Calculated properties

r2SCAN+rVV10 run on La₂IrGa (P2₁/m) finished: formation energy from the elements = -0.72 eV atom⁻¹
DFT (r2SCAN) run on EuBe₁₃ (Fm3̄c) finished: formation energy from the elements = -0.12 eV atom⁻¹